Simulation summary

Q: What does r2SCAN give for CaHfGe₂O₇ in C2, #5?
A: The calculated density is 5.40 g/cc.

Q: What does r2SCAN+rVV10 give for K₂BaMo₂O₈ in R3̄m, #166?
A: The calculated density is 4.11 g/cc, the decomposition energy (negative if stable) is -7 meV/atom and the cohesive energy per atom is 5.52 eV atom⁻¹.

In experiments on SrO2 (I4/mmm), the density is 4.78 g/cm³.
Q: What does r2SCAN give for SrO₂ in P1, #1?
A: The calculated density is 4.33 g/cc, the decomposition energy (negative if stable) is 238 meV/atom and the cohesive energy per atom is 4.35 eV atom⁻¹.

Task: estimate the r2SCAN result for MgGaAlS₄ in Pnma, #62.
Answer: calculated density 3.06 g/cc, decomposition energy (negative if stable) -2 meV/atom and cohesive energy per atom 4.10 eV atom⁻¹